DFT results

Formula & Space group & System & Functional & Remark & Result \\
\hline
BaHg2O2Cl2 & P4/mbm & at 300 K & DFT (r2SCAN) & - & cubic anharmonic force as a percentage of the harmonic force at classical thermal displacements 19; percent of heat-carrying phonon scattering due to four-phonon processes 14; wave-like tunneling share of κ$_L$ in percent 17 \\
monoclinic CaMn$_3$N$_3$ & P2$_1$/m & - & DFT (r2SCAN) & metallic, and in good metals electrons carry most of the heat & Pugh's ratio B/G 1.35; compressional wave velocity 6.34 km s⁻¹; v$_t$ 3.87 km s⁻¹; average speed of sound 4.27 km s⁻¹; Debye temp. 563 K; minimum lattice thermal conductivity κ$_{min}$ 1.5 W m⁻¹ K⁻¹ \\